{"compound": "tetragonal Cu1 Hf2 Sn1", "space_group": "P4/mmm", "method": "DFT-HSE06", "enthalpy of formation [eV/atom]": -0.20}
{"compound": "trigonal Al2 C2 Ta1 Ti3", "space_group": "P3m1", "method": "DFT-r2SCAN", "enthalpy of formation [eV/atom]": -0.76}
{"compound": "monoclinic I2 O1 Ta1", "space_group": "C2/m", "method": "rVV10", "enthalpy of formation [eV/atom]": -1.63}
{"compound": "monoclinic ordered Cd0.75Hg0.25S0.25Se0.75", "space_group": "Pm", "method": "DFT-PBEsol", "enthalpy of formation [eV/atom]": -0.47}